Calculated properties

compound & symmetry & functional & remark & result \\
\hline
La2Mn3Sb3O14 & C2/m & r²SCAN+U and HSE06 & has imaginary modes & ε$_{inf}$ 4.12; refractive index 2.03; birefringence 0.080; below-bandgap Fresnel reflectance 0.116; high-frequency polarizability α$_∞$ 34.0 Å³ per formula unit; highest longitudinal-optic (LO) polar mode frequency 750 1/cm \\
ZnCdSeS & No. 156 & r²SCAN & - & ε$_{inf}$ 6.01; ionic permittivity 3.63; refractive index 2.45; birefringence 0.052; below-bandgap Fresnel reflectance 0.177; high-frequency polarizability α$_∞$ 14.3 Å³ per formula unit \\